DFT-r2SCAN run on S1 Sn1 Y2 (R-3m) finished: C11 = 81.8 GPa, C12 = 53.7 GPa, C13 = 55.1 GPa, C33 = 112 GPa, C44 = 61.8 GPa, C14 = 15.9 GPa
DFT-r2SCAN run on Ca6 Ga1 In5 (Cmmm) finished: C44 = 40.5 GPa, C55 = 40.8 GPa, C66 = 9.4 GPa
DFT-r2SCAN run on Al2 Ho1 Ni1 (Cmcm) finished: C44 = 70.5 GPa, C55 = 108 GPa, C66 = 58.9 GPa
DFT-r2SCAN run on Mg2 N3 Ta1 (Cmc2_1) finished: C11 = 229 GPa, C12 = 94.1 GPa, C13 = 95.7 GPa, C22 = 229 GPa, C23 = 110 GPa, C33 = 143 GPa
r2SCAN+U run on Ca1 F5 Fe1 (C2/c) finished: C44 = 36.1 GPa, C55 = 59.7 GPa, C66 = 17.9 GPa, C15 = 57.8 GPa, C25 = -19.2 GPa, C35 = -22.6 GPa
r2SCAN+rVV10 run on Ge1 Pd1 Te3 (C2/m) finished: C46 = 3.2 GPa
DFT-r2SCAN run on Al9 Ni4 Y11 (Cmmm) finished: C11 = 139 GPa, C12 = 38.7 GPa, C13 = 49.7 GPa, C22 = 132 GPa, C23 = 55.1 GPa, C33 = 106 GPa
DFT-r2SCAN run on Mg1 Pd1 Rh1 Zr1 (F-43m) finished: C11 = 146 GPa, C12 = 146 GPa, C44 = 59.4 GPa